Computed values

At the r2SCAN with HSE06 band edges level, As vacancy in CdAl4As4Se in R3m (site 3a at 0 0 0.05) (remark: further charges may be stable) shows an E_ZPL (hole capture, initial charge 0) of 1.15 eV, a lattice reorganization energy λ (h⁺ capture, initial q = 0) of 0.68 eV, an average phonon energy ⟨ħω⟩ for hole trapping at a defect of charge 0 of 20 meV, a classical barrier for nonradiative hole capture in charge state 0 of 0.08 eV, an emission peak energy for radiative hole capture in charge state 0 of 0.47 eV and a luminescence band width at 300 K for capture of a hole by the defect with charge 0 of 0.45 eV.
At the r2SCAN with HSE06 band edges level, Sc incorporated on the Mg sublattice in MgK2H4 in I4/mmm shows an E_ZPL (hole capture, initial charge 0) of 2.89 eV, a lattice reorganization energy λ (h⁺ capture, initial q = 0) of 0.72 eV, an average phonon energy ⟨ħω⟩ for hole trapping at a defect of charge 0 of 141 meV, a HR factor S, lower limit (h⁺ capture, charge state 0) of 5.1, a classical barrier for nonradiative hole capture in charge state 0 of 1.62 eV and an emission peak energy for radiative hole capture in charge state 0 of 2.17 eV.
At the r2SCAN with HSE06 band edges level, N incorporated on the O sublattice in Sr2ZnWO6 (strontium zinc tungstate) in P21/c (site 4e at 0.27 0.72 0.03) (remark: The perfect crystal gains by a distortion that a defect or a carrier set off in another calculation, so it is probably unstable at 0 K, and these numbers are for the undistorted form) shows a ZPL position for electron capture by a center of charge 0 of 2.98 eV, a lattice reorganization energy λ (e⁻ capture, initial q = 0) of 1.50 eV, a mean phonon energy ħω for electron capture at q = 0 of 52 meV, a lower-bound Huang-Rhys factor for capture of an electron by the defect with charge 0 of 28.7, a classical barrier height Eb for radiationless electron capture at defect charge 0 of 0.37 eV and a luminescence peak if a centre of charge 0 captures an electron radiatively of 1.49 eV.
According to r2SCAN with HSE06 band edges, the Ca vacancy in MgCa4Si2N6 in Fddd (site 16g at 0.12 0.12 0.47) (remark: further charges may be stable) has a ZPL position for electron capture by a center of charge -1 of 3.04 eV, a lattice reorganization energy λ (e⁻ capture, initial q = -1) of 0.57 eV, a mean phonon energy ħω for electron capture at q = -1 of 69 meV, a lower-bound Huang-Rhys factor for capture of an electron by the defect with charge -1 of 8.3, a classical barrier height Eb for radiationless electron capture at defect charge -1 of 2.67 eV and a luminescence peak if a centre of charge -1 captures an electron radiatively of 2.47 eV.
According to r2SCAN with HSE06 band edges, interstitial O in Sr4Bi2O9 in P21/c (remark: further charges may be stable) has a ZPL position for electron capture by a center of charge +1 of 1.26 eV, a lattice reorganization energy λ (e⁻ capture, initial q = +1) of 0.87 eV, a mean phonon energy ħω for electron capture at q = +1 of 51 meV, a lower-bound Huang-Rhys factor for capture of an electron by the defect with charge +1 of 16.9 and a classical barrier height Eb for radiationless electron capture at defect charge +1 of 0.04 eV.